{"compound": "Au2Ti (101)", "space_group": "I4/mmm", "system": "film 15.8 angstroms in thickness", "method": "PBEsol+DMFT", "electronic heat capacity coefficient γ [mJ/(mol K²)]": 14.604}
{"compound": "Sr6NiIn2", "space_group": "P21/c", "method": "r²SCAN", "energy above hull [meV/atom]": 115, "cohesive energy [eV/atom]": 2.45, "states at Fermi level [per eV per atom]": 0.61, "unenhanced Sommerfeld coefficient [mJ/(mol K²)]": 12.87, "density [g/cm³]": 3.85}
{"compound": "PrRh4B4", "space_group": "P42/nmc", "method": "r²SCAN", "energy above hull [meV/atom]": 60, "states at Fermi level [per eV per atom]": 0.52, "unenhanced Sommerfeld coefficient [mJ/(mol K²)]": 10.98, "density [g/cm³]": 9.18}
{"compound": "NiGeF6", "space_group": "R-3", "method": "r²SCAN+U", "vibrational entropy (50 K) [J/(mol K)]": 8.8, "vibrational entropy (100 K) [J/(mol K)]": 38.4, "vibrational entropy (200 K) [J/(mol K)]": 106.4, "vibrational entropy (298 K) [J/(mol K)]": 164.0, "vibrational entropy (600 K) [J/(mol K)]": 286.4, "vibrational entropy (1000 K) [J/(mol K)]": 384.0}
{"compound": "ZnPt2RhBa8", "space_group": "P2/m", "method": "r²SCAN", "energy above hull [meV/atom]": 71, "cohesive energy [eV/atom]": 3.31, "states at Fermi level [per eV per atom]": 0.53, "unenhanced Sommerfeld coefficient [mJ/(mol K²)]": 14.9, "density [g/cm³]": 5.09, "formation energy with spin-orbit coupling [eV/atom]": -0.407}
{"compound": "LaIrSn2", "space_group": "Immm", "method": "r²SCAN", "energy above hull [meV/atom]": 0.0, "cohesive energy [eV/atom]": 5.18, "states at Fermi level [per eV per atom]": 0.38, "unenhanced Sommerfeld coefficient [mJ/(mol K²)]": 3.60, "density [g/cm³]": 9.63, "formation energy with spin-orbit coupling [eV/atom]": -0.777}
{"compound": "ZnIr5", "space_group": "P4/mmm", "method": "r²SCAN", "energy above hull [meV/atom]": 38, "cohesive energy [eV/atom]": 6.22, "states at Fermi level [per eV per atom]": 0.90, "unenhanced Sommerfeld coefficient [mJ/(mol K²)]": 12.72, "density [g/cm³]": 20.15, "formation energy with spin-orbit coupling [eV/atom]": -0.048}
{"compound": "La3Au4Si2", "space_group": "C2/m", "method": "r²SCAN", "energy above hull [meV/atom]": 6, "cohesive energy [eV/atom]": 4.78, "states at Fermi level [per eV per atom]": 0.31, "unenhanced Sommerfeld coefficient [mJ/(mol K²)]": 6.57, "density [g/cm³]": 9.81, "formation energy with spin-orbit coupling [eV/atom]": -0.940}